DFT results

When the 1L phosphorene/Ru(11-20) interface is calculated with r2SCAN+rVV10 (remark: the sheet didn't stay whole), the unrelaxed work of adhesion is 6.34 J/m², the interface distance d is 1.49 Å and the contact work function is 4.43 eV.
We ran r2SCAN+rVV10 on the 1L α-In₂Se₃ (tetrahedral In down)/MoSi₂(110) interface (remark: the sheet didn't stay whole) and found that its unrelaxed work of adhesion is 1.90 J/m², its interface distance d is 2.39 Å, its contact work function is 4.19 eV and its vacuum level with the sheet relative to that without it is 1.06 eV.
When the 1L WSi₂N₄/NiSi₂(111) interface is calculated with r2SCAN+rVV10, the unrelaxed work of adhesion is 0.318 J/m², the interface distance d is 3.35 Å, the contact work function is 4.67 eV and the vacuum level with the sheet relative to that without it is -0.314 eV.
We ran r2SCAN+rVV10 on the 1L PtS₂/NiTe₂ interface and found that its unrelaxed work of adhesion is 0.297 J/m², its interface distance d is 3.301 Å, its contact work function is 4.665 eV and its vacuum level with the sheet relative to that without it is 0.326 eV.